Calculations on Cs2RbBr3 (I4/mmm) with PBEsol yield a conventional cell volume (12 atoms) of 534.8 Å³.
Calculations on Ir₃Pt₁₉Cu₂Si₁₂ (P-42m) with r²SCAN yield a unit cell volume of 544.7 Å³ and a number of formula units Z of 1.
With r2SCAN+U, we obtain for ZnGa₂O₄ (Imma) a unit-cell volume (Z = 4) of 287.3 Å³.
Calculations on NiAl (C2/m) with r²SCAN yield a conventional cell volume of 252.6 Å³ and a number of atoms in the cell of 20.
With WC, we obtain for Li₂AgPb (F-43m) a cell volume V of 295.5 Å³, a number of atoms in the cell of 16 and a volume per atom of 18.47 Å³.
Calculations on PbHgS₂ (P3m1) with LDA yield a volume of the unit cell (4 atoms) of 114.0 Å³.
With rev-vdW-DF2, we obtain for full-Heusler Ni₂ZrSn a unit cell volume of 247.4 Å³ and a number of formula units Z of 4.
With PBEsol, we obtain for CoV₂Si₂ (P4/mbm) a unit cell volume of 123.1 Å³ and a number of atoms in the cell of 10.